According to r²SCAN with HSE06 band edges, gallium antimonide (100) contacted by dysprosium (remark: this method failed a lab check: a barrier's change between two contacts on one III–V crystal; this method failed a lab check: a barrier's change between two nitrides or other such compounds on Si or Ge; 4f levels left out) has an electron barrier of -0.05 eV and a hole barrier of 0.59 eV. According to r²SCAN+U, MoAgF6 (space group P-1, No. 2) has a hole mass (at 12° from [1−11]) of 1.7 m_e, a hole mass (at 21° from [11−1]) of 3.1 m_e and a hole mass (at 7° from [1−1−1]) of 14 m_e. At the r2SCAN meta-GGA level, SnPd2 (space group Pnma, No. 62) (at 300 K) shows a frequency below which heat is carried (50%) of 48 cm-1 and a frequency below which heat is carried (90%) of 126 cm-1. At the r²SCAN+U level, PuMg2Cs3Br9 (space group P-3m1, No. 164) shows an other spins edge below the valence band top of 3.83 eV and an other spins edge above the conduction band bottom of 0.19 eV. According to r²SCAN + spin-orbit coupling, conduction electrons in C2H2N8O3Pb (space group C2/c, No. 15) has a Seebeck coefficient at 300 K (doping 1e+18 per cm³) of -654 μV/K, a Seebeck coefficient at 300 K (doping 1e+19 per cm³) of -456 μV/K, a Seebeck coefficient at 300 K (doping 1e+20 per cm³) of -261 μV/K and a Seebeck coefficient at 300 K (doping 1e+21 per cm³) of -86 μV/K. At the r2SCAN meta-GGA level, Co22B6Sb (space group Fm-3m, No. 225) shows a plasma frequency of 2.63 eV, a rms Fermi velocity of 2.22 ×10⁵ m/s, a resistivity times mean free path of 21.8 ×10⁻¹⁶ Ω m² and a spin polarisation of current of 74 %. At the r2SCAN meta-GGA level, Nb4C2PS (space group P-6m2, No. 187) shows a shear modulus of 122 GPa, a Young's modulus of 309 GPa, a Poisson ratio of 0.26, a density of 6.93 g/cm³, a hydrostatic bulk modulus of 214 GPa and a universal anisotropy index of 0.17. At the r2SCAN meta-GGA level, KHCO2 (space group Cmcm) shows a bulk over shear modulus of 2.09, a longitudinal sound speed of 4.32 km/s, a transverse sound speed of 2.34 km/s, a mean sound speed of 2.61 km/s, a Debye temperature of 324 K and a minimum lattice thermal conductivity of 0.87 W/(m K). According to r²SCAN+rVV10, C2H5N4O3PZn (space group P21/c, No. 14) has a bulk over shear modulus of 2.08, a longitudinal sound speed of 4.04 km/s, a transverse sound speed of 2.19 km/s, a mean sound speed of 2.44 km/s, a Debye temperature of 329 K and a minimum lattice thermal conductivity of 0.96 W/(m K). At the r2SCAN meta-GGA level, LaAu2Al5 (space group Immm) shows a states at Fermi level with spin-orbit coupling of 0.31 per eV per atom. At the r²SCAN+rVV10 level, CuAsTe2 (space group Pnma, No. 62) shows a field gradient Vzz (As) of -11.5 ×10²¹ V/m², a field gradient's asymmetry (As) of 0.11, a quadrupole coupling size (As) of 86.8 MHz, a highest NQR line (As) of 43.5 MHz, a field gradient Vzz (Cu) of -0.69 ×10²¹ V/m² and a field gradient's asymmetry (Cu) of 0.40. According to r2SCAN meta-GGA, GaIr2CaP (space group P4/nmm, No. 129) has a field gradient Vzz (Ca) of 1.72 ×10²¹ V/m², a field gradient's asymmetry (Ca) of 0.00, a quadrupole coupling size (Ca) of 1.69 MHz, a highest NQR line (Ca) of 0.363 MHz, a field gradient Vzz (Ga) of -3.58 ×10²¹ V/m² and a field gradient's asymmetry (Ga) of 0.00. At the r2SCAN meta-GGA level, Al2Mg4La (space group Cmmm, No. 65) shows a permittivity at 633 nm (ε1) of -14 and a permittivity at 633 nm (ε2) of 27. At the r²SCAN+rVV10 with HSE06 band edges level, orthorhombic Ag3Sn(021) on top of cubic barium magnesium tungstate (111) (remark: this method failed a lab check: a barrier's change between two metals on one substrate) shows an electron barrier of 1.45 eV and a hole barrier of 2.84 eV. According to r2SCAN meta-GGA, calcium dioxide (CaO2) (space group Immm, No. 71) (-0.75% biaxial strain in the (100) plane) has an energy relative to the unstrained cell of 0.955 meV/atom and a mean in-plane stress, positive in tension of -1.276 GPa. According to r2SCAN meta-GGA, the (101) surface of LiLuS2 (space group I41/amd) (9.5 Å film) has a surface electron affinity of 3.10 eV.